{"formula": "Bi2Ge3O9", "sg": "P63/m", "xc": "PBE0", "bulk elastic modulus [GPa]": 39}
{"formula": "GaInSe3", "sg": "Cmc21", "xc": "r²SCAN+rVV10", "bulk elastic modulus [GPa]": 35}
{"formula": "Zn3As2S6", "sg": "I-43m", "xc": "r²SCAN", "bulk elastic modulus [GPa]": 35}
{"formula": "AgY2P2O", "sg": "C2/m", "xc": "r²SCAN", "bulk elastic modulus [GPa]": 95}
{"formula": "Fe2SnP3O12", "sg": "R-3c", "xc": "r²SCAN+U", "bulk elastic modulus [GPa]": 134}
{"formula": "FeGeAl", "sg": "I4mm", "xc": "r²SCAN", "bulk elastic modulus [GPa]": 153}
{"formula": "HfSnK2Se4", "sg": "P-1", "xc": "PET-OMat-S (machine-learned potential)", "bulk elastic modulus [GPa]": 35}
{"formula": "YO", "sg": "Fm-3m", "xc": "PET-OMat-S (machine-learned potential)", "bulk elastic modulus [GPa]": 124}
{"formula": "BiY6Sb3Se2", "sg": "C2/m", "xc": "r²SCAN+rVV10", "bulk elastic modulus [GPa]": 69}
{"formula": "Al3Cu2La", "sg": "P6/mmm", "xc": "r²SCAN", "bulk elastic modulus [GPa]": 98}
{"formula": "Ru2FeNiAl4", "sg": "P4mm", "xc": "PBEsol", "bulk elastic modulus [GPa]": 197}
{"formula": "W2Te3Se", "sg": "Cm", "xc": "rVV10", "bulk elastic modulus [GPa]": 42}